Simulation summary

[r2SCAN+rVV10] Rb2InGe4As7 (P21/m): net magnetization = 0.0 μ_B/atom
[r2SCAN+rVV10] Zn2BeSe3 (Cmc2_1): net magnetization = 0.0 μ_B/atom
[DFT-r2SCAN] Ti (Pm-3n): net magnetization = 0.9 μ_B/atom
[r2SCAN+U] Ba2CuMn(P2O7)2 (P1): net magnetization = 0.0 μ_B/atom
[r2SCAN+rVV10] VReS4 (Pnma): net magnetization = 0.0 μ_B/atom
[DFT-r2SCAN] UPb (I4_1/amd): net magnetization = 0.0 μ_B/atom
[r2SCAN+U] LaFeGe2O7 (P3_121): net magnetization = 0.0 μ_B/atom
[r2SCAN+rVV10] InSiP (Imm2): net magnetization = 0.0 μ_B/atom